Simulation summary

formula & space group & case & method & remark & result \\
\hline
tetragonal AgCuAl2S4 & I-42m, no. 121 & Cu antisite on the Ag site (Cu_Ag), in the growth environment that most promotes this defect & r2SCAN with HSE06 band edges & - & charge-state 0 formation energy (E_F at the VB maximum) -0.09 eV; charge-state -1 formation energy (E_F at the VB maximum) 3.22 eV; charge-state -2 formation energy (E_F at the VB maximum) 5.99 eV \\
monoclinic TiSnO4 & Cm, no. 8 & Ti vacancy (V_Ti), Wyckoff 2a (0, 0, 0), at the chemical potential limit that most favors the defect & r2SCAN with HSE06 band edges & - & charge-state +2 formation energy (E_F at the VB maximum) 5.59 eV; charge-state +1 formation energy (E_F at the VB maximum) 5.94 eV; charge-state 0 formation energy (E_F at the VB maximum) 7.06 eV; charge-state -1 formation energy (E_F at the VB maximum) 8.27 eV; charge-state -3 formation energy (E_F at the VB maximum) 11.03 eV; charge-state -4 formation energy (E_F at the VB maximum) 12.47 eV \\
Ag2TeS3 & Cc & Te vacancy, in the growth that favours it most & r2SCAN with HSE06 band edges & further charges may be stable & charge-state -4 formation energy (E_F at the VB maximum) 7.85 eV \\
Mg2PN3 & Cmc21 & interstitial Mg, in the growth that favours it most & r2SCAN with HSE06 band edges & - & charge-state +2 formation energy (E_F at the VB maximum) -0.01 eV; charge-state +1 formation energy (E_F at the VB maximum) 4.25 eV \\